Calculated properties

We ran r2SCAN and r2SCAN+rVV10 on CsLaCdTe3 (Cmcm) and found that its electronic permittivity is 5.85, its ionic permittivity is 4.97, its refractive index is 2.42, its birefringence is 0.356, its reflectance below the gap is 0.172 and its electronic polarisability is 34.8 Å³ per formula unit.